DFT results

WMoS4 (Amm2) was studied in r²SCAN+rVV10, where its unit cell volume equals 220.6 Å³ and its number of formula units Z equals 2.
LiErW2O8 (P2/c) was studied in r2SCAN meta-GGA, where its volume of the unit cell equals 287.3 Å³, its number of formula units Z equals 2 and its volume per atom equals 11.97 Å³.
Cd4SeSPo2 (Ama2) was studied in DFT (PBEsol), where its volume of the unit cell equals 1006 Å³ and its number of formula units Z equals 4.
Within DFT (PBE), Zr3ScN4 (Pm-3m) is found to have a unit-cell volume of 95.04 Å³, a number of atoms in the cell of 8 and a volume per atom of 11.88 Å³.
Within r2SCAN meta-GGA, BeZn4SeTe4 (Imm2) is found to have a unit-cell volume (20 atoms) of 522.0 Å³ and a volume per atom of 26.10 Å³.
Ti2SnN (P6_3/mmc) was studied in PET-OMAD-S (machine-learned potential), where its unit cell volume equals 112.0 Å³ and its number of formula units Z equals 2.
Within PET-OMAD-S (machine-learned potential), TaVWSi6 (Fmm2) is found to have a unit-cell volume (36 atoms) of 485.1 Å³ and a volume per atom of 13.47 Å³.
Within r2SCAN meta-GGA, Ca3Rh2Bi3 (Cmcm) is found to have a unit cell volume (Z = 4) of 816.6 Å³.
HfPt2SeS4Te (Cm) was studied in PBE+D3(BJ), where its unit cell volume (Z = 2) equals 378.1 Å³.
Sc3AgIn2 (P4/mmm) was studied in DFT (PBEsol), where its cell volume (6 atoms) equals 125.5 Å³ and its volume per atom equals 20.91 Å³.
Within r²SCAN0, monoclinic thorium dicarbide is found to have a unit cell volume of 186.8 Å³, a number of formula units Z of 4 and a volume per atom of 15.57 Å³.
MgY2Ga2 (P4/mbm) was studied in r2SCAN meta-GGA, where its cell volume equals 233.1 Å³ and its number of atoms in the cell equals 10.